We ran r2SCAN+U+rVV10 on CsPb2VI8 [P-1] and found that its electric field gradient V$_{zz}$ at V is 7.03 ×10²¹ V/m², its EFG asymmetry parameter η at the V site is 0.26, its V quadrupolar coupling magnitude is 8.84 MHz and its highest ν$_{NQR}$(V) is 1.88 MHz. When the sodium yttrium tin chloride NaYSn$_{2}$Cl$_{8}$ [P2/m, No. 10] is calculated with r2SCAN+rVV10, the electric field gradient V$_{zz}$ at Na is 0.40 ×10²¹ V/m², the EFG asymmetry parameter η at the Na site is 0.89, the Na quadrupolar coupling magnitude is 1.00 MHz, the highest ν$_{NQR}$(Na) is 0.562 MHz, the electric field gradient V$_{zz}$ at Y is 2.25 ×10²¹ V/m² and the EFG asymmetry parameter η at the Y site is 0.07. We ran r²SCAN on the manganese protactinium selenide MnPa$_{2}$Se$_{6}$ [P2$_{1}$/c, No. 14] and found that its electric field gradient V$_{zz}$ at Mn is 1.93 ×10²¹ V/m², its EFG asymmetry parameter η at the Mn site is 0.25, its Mn quadrupolar coupling magnitude is 15.4 MHz and its highest ν$_{NQR}$(Mn) is 4.55 MHz. When the Lu-Pt compound LuPt [Pnma, No. 62] is calculated with r²SCAN, the electric field gradient V$_{zz}$ at Lu is -9.15 ×10²¹ V/m², the EFG asymmetry parameter η at the Lu site is 0.97, the Lu quadrupolar coupling magnitude is 772 MHz and the highest ν$_{NQR}$(Lu) is 149 MHz.